Computed values

OFR2 predicts that gallium selenide (GaSe) [Fm-3m] has a cell volume (8 atoms) of 160.1 Å³ and a volume per atom of 20.01 Å³.
r2SCAN gives Zr6CN3 [R3] a unit cell volume (hexagonal axes) of 441.5 Å³, a number of atoms in the cell of 30 and a volume per atom of 14.72 Å³.
LDA gives intermetallic NiCuAl [Cmcm] a cell volume V of 135.5 Å³, a number of formula units Z of 4 and a volume per atom of 11.29 Å³.
PBEsol+D3(BJ) gives Cd2MgSTe2 [P3m1] a cell volume V of 177.3 Å³ and a number of atoms in the cell of 6.
r2SCAN predicts that intermetallic Ni2Pd2Pt [R-3m] has a cell volume (hexagonal axes) of 204.9 Å³ and a number of formula units Z of 3.
r2SCAN gives CaPoO3 [Pnma] a volume of the conventional unit cell (20 atoms) of 301.6 Å³.
r²SCAN+rVV10 predicts that lanthanum copper selenide (LaCuSe2) [P21/c] has a cell volume V of 367.7 Å³ and a number of formula units Z of 4.
LDA gives niobium titanium silicide (NbTi3Si4) [Pmmm] a unit cell volume of 113.2 Å³ and a number of atoms in the cell of 8.
LDA predicts that intermetallic IrHg2 [P4/mmm] has a unit cell volume of 61.35 Å³ and a number of atoms in the cell of 3.
r²SCAN+D4 gives TaI3F6 [P1] a cell volume V of 249.5 Å³ and a number of atoms in the cell of 10.
RPBE predicts that antifluorite Na2S [Fm-3m] has a cell volume V of 297.6 Å³ and a number of atoms in the cell of 12.
MACE-MPA-0 (machine-learned potential) gives InAl5P2Bi4 [P1] a conventional cell volume of 349.7 Å³ and a number of formula units Z of 1.
r2SCAN gives intermetallic Pt2AuZn6 [Immm] a volume of the unit cell (18 atoms) of 310.0 Å³.
r2SCAN gives strontium antimonide (SrSb4) [P21/c] a unit cell volume (Z = 2) of 400.2 Å³.
r²SCANh gives magnesium cadmium zinc selenide (MgCdZnSe3) [P3m1] a unit cell volume of 154.9 Å³, a number of atoms in the cell of 6 and a volume per atom of 25.81 Å³.
PBEsol predicts that intermetallic Ta4CrMo [Amm2] has a unit-cell volume of 194.3 Å³, a number of formula units Z of 2 and a volume per atom of 16.19 Å³.
r2SCAN predicts that cobalt aluminum silicide (Co3AlSi5) [C2/c] has a unit-cell volume of 463.0 Å³, a number of atoms in the cell of 36 and a volume per atom of 12.86 Å³.
PBEsol gives hafnium vanadium oxide (HfVO4) [P21/c] a unit cell volume (12 atoms) of 131.7 Å³.
r²SCAN+rVV10 gives Cs6OTe [P21/m] a unit cell volume of 862.2 Å³ and a number of atoms in the cell of 16.
HSE06 predicts that molybdenum trioxide (MoO3) [P31c] has a cell volume (16 atoms) of 202.6 Å³.
PET-OMat-S (machine-learned potential) gives MgHg2Be2Se5 [I-4m2] a cell volume V of 481.0 Å³ and a number of atoms in the cell of 20.
MS2 gives intermetallic BeAlNi2 [Fm-3m] a cell volume (Z = 4) of 164.4 Å³.
PBEsol gives SrCuSbF [P4/nmm] a unit cell volume (8 atoms) of 160.5 Å³.
r2SCAN predicts that Sc3Ru4In [C2/m] has a unit cell volume of 261.1 Å³ and a number of formula units Z of 2.